Computed values

Calculations on BaSr3Bi2O (I4mm) with r²SCAN+rVV10 shifted to the HSE06 gap yield a RI at 589 nm (polarization ⊥ c) of 3.50 and a refractive index n_c at 589 nm of 3.46.